{"formula": "HfSiC2", "sg": "P-4m2, tetragonal", "xc": "vdW-DF-cx", "elastic constant C44 [GPa]": 22.57, "Poisson's ratio (Hill average)": 0.391, "longitudinal speed of sound in a polycrystal [km/s]": 5.608, "transverse speed of sound in a polycrystal [km/s]": 2.371, "elastic Debye temperature [K]": 338.3}
{"formula": "InAl3P4", "sg": "I-42m", "xc": "PET-OMAD-S (machine-learned potential)", "elastic constant C44 [GPa]": 49.58, "Poisson's ratio (Hill average)": 0.291, "Vickers hardness (empirical estimate) [GPa]": 5.720, "longitudinal speed of sound in a polycrystal [km/s]": 6.466, "transverse speed of sound in a polycrystal [km/s]": 3.508, "elastic Debye temperature [K]": 418.7}
{"formula": "Mo2SiP", "sg": "P-6m2, hexagonal", "xc": "PET-MAD-S 1.6 (machine-learned potential)", "elastic constant C44 [GPa]": 188.4, "Poisson's ratio (Hill average)": 0.179, "longitudinal speed of sound in a polycrystal [km/s]": 7.592, "transverse speed of sound in a polycrystal [km/s]": 4.748, "elastic Debye temperature [K]": 637.5}
{"formula": "Ti3NbN4", "sg": "P4/mmm", "xc": "GFN1-xTB (tight binding)", "elastic constant C44 [GPa]": 106.4, "Poisson's ratio (Hill average)": 0.295, "longitudinal speed of sound in a polycrystal [km/s]": 7.580, "transverse speed of sound in a polycrystal [km/s]": 4.086, "elastic Debye temperature [K]": 664.2}
{"formula": "β-NaN3", "xc": "PET-OMat-S (machine-learned potential)", "elastic constant C44 [GPa]": 2.83, "Poisson's ratio (Hill average)": 0.353}
{"formula": "MgGeN2", "sg": "P3m1", "xc": "PET-MAD-S 1.6 (machine-learned potential)", "elastic constant C44 [GPa]": 66.61, "Poisson's ratio (Hill average)": 0.245, "longitudinal speed of sound in a polycrystal [km/s]": 7.569, "transverse speed of sound in a polycrystal [km/s]": 4.396, "elastic Debye temperature [K]": 635.1}
{"formula": "Al3SbPAs", "sg": "P3m1, trigonal", "xc": "PET-OMAD-S+D3(BJ) (machine-learned potential)", "elastic constant C44 [GPa]": 29.90, "Poisson's ratio (Hill average)": 0.298, "Vickers hardness (empirical estimate) [GPa]": 4.866, "longitudinal speed of sound in a polycrystal [km/s]": 5.523, "transverse speed of sound in a polycrystal [km/s]": 2.960, "elastic Debye temperature [K]": 345.0}
{"formula": "InScN2", "sg": "R3m", "xc": "PET-OMAD-S (machine-learned potential)", "elastic constant C44 [GPa]": 34.19, "Poisson's ratio (Hill average)": 0.351, "longitudinal speed of sound in a polycrystal [km/s]": 6.113, "transverse speed of sound in a polycrystal [km/s]": 2.929, "elastic Debye temperature [K]": 399.2}